Calculated properties

DFT (r2SCAN) run on MnC4N6 [P42/mnm] finished: wavenumber shift per unit pressure of the highest-lying mode = 4.3 cm-1/GPa, mode gamma of the highest-energy phonon = 0.03, lowest mode Grüneisen constant from 50 cm-1 upwards = -2.3, modulus of volume elasticity = 18 GPa
r2SCAN+U+rVV10 shifted to the HSE06 gap run on HgNiCl5 [C2/c] finished: n_∞ = 2.37, electronic dielectric constant = 5.64, refractive index at 589 nm = 2.27, birefringence in the long-wavelength limit = 0.336, birefringence Δn at 589 nm = 0.565, lowest photon energy with direct absorption coefficient α_dir ≥ 1 μm⁻¹ = 1.37 eV